Calculated properties

| formula | symmetry | system | theory | result |
|---|---|---|---|---|
| BiInTe2 | R3m | - | vdW-DF2 | lowest optical phonon at the zone centre (negative if imaginary) 39.68 cm⁻¹ |
| MnZn4Se5 | Cm | temperature: 300 K | DFT (r2SCAN) | lattice thermal conductivity 12 W/(m K); isotopically pure lattice thermal conductivity 13 W/(m K); lattice thermal conductivity in 100 nm grains 5.7 W/(m K); lattice thermal diffusivity 7.4 mm²/s; isochoric heat capacity 1.70 MJ/(m³ K); heat capacity weighted anharmonic linewidth percent of frequency 1.0 |